formula	space group	method	remark	result
hexagonal LuAlCO	P6₃mc	vdW-DF2	-	hole eff. mass (directional harmonic avg.) 0.571 m0
monoclinic intermetallic Ca₄Mg₃Zn₂	C2/m	DFT-r2SCAN	-	average volume of calcium atoms by Bader partitioning 19.7 Å3; average volume of magnesium atoms by Bader partitioning 28.2 Å3; average volume of zinc atoms by Bader partitioning 46.8 Å3
triclinic sodium tantalum niobium oxide Na₂TaNb₅O₁₆	P1	SevenNet-0 (machine-learned potential)	-	lowest q = 0 optical phonon frequency ν_opt (minus sign if imaginary) 64.07 cm⁻¹
cubic osmium cobalt germanide Os₂CoGe	F-43m	SevenNet-0 (machine-learned potential)	-	ΔEf 0.27 eV per atom
TaTe₄(100)/Ba₃As₁₄(001) stack	-	r²SCAN+rVV10 with HSE06 band edges	this method failed a lab check: a barrier's change between two metals on one substrate	n-type SBH 0.18 eV; p-type SBH 1.58 eV
monoclinic cesium lutetium selenide CsLu₅Se₈	C2/m	r²SCAN+rVV10	-	mh* along b 0.53 m0; hole effective mass at 6 degrees from the direction perpendicular to the bc plane 0.58 m0; m* of holes at 6° from the c-axis 2.9 m0
cubic intermetallic HfTiZn₄	F-43m	DFT-r2SCAN	-	stiffness coefficient c11 217 GPa; stiffness coefficient c12 71.7 GPa; stiffness coefficient c44 81.2 GPa
orthorhombic cesium manganese tin selenide Cs₂MnSnSe₄	Fddd	r²SCAN+rVV10	-	formation energy relative to the convex hull 5 meV atom⁻¹; cohesive energy Ec 3.48 eV per atom; crystal density 4.48 g/cm3; heat of formation with spin-orbit effects included -1.069 eV per atom
trigonal lithium silver manganese chloride LiAgMnCl₆	P-31c	r²SCAN+U shifted to the HSE06 gap	-	computed absorption onset energy minus bandgap 0.06 eV; direct optical absorption onset E_onset at 10 μm⁻¹ 1.12 eV; direct absorption coefficient at 589 nm 19 per μm; ideal solar cell efficiency for a 0.5 μm thick absorber with direct absorption only 28.8 %
monoclinic Pb₂HgS₂I₂	C2/m	r²SCAN+rVV10	-	energy offset between the first and second valence bands 0.07 eV
amorphous As₀.₃₂Sb₀.₃₁Te₀.₃₇	-	r²SCAN+rVV10	a learned potential made the glass	harmonic vibrational heat capacity per unit mass at 500 K 0.226 J/g·K; harmonic vibrational heat capacity per unit mass at 600 K 0.227 J/g·K
ZrRhPdZn	F-43m	DFT-r2SCAN	-	density of states at the Fermi energy 0.63 per eV per atom